Formula; Space group; Functional; Result
Ta2NbRh; P42/mmc; r²SCAN; unit cell volume (Z = 2) 135.9 Å³
Rb2PtC2; P-3m1, No. 164; r²SCAN; "unit cell volume 131.4 Å³; number of formula units Z 1"
ordered W0.5Mo0.5Rh; P4/mmm, No. 123; r²SCAN; "unit cell volume 58.47 Å³; number of atoms in the cell 4; volume per atom 14.62 Å³"
MgPt2Zn; P4/mmm; r²SCAN; "unit cell volume 59.20 Å³; number of formula units Z 1"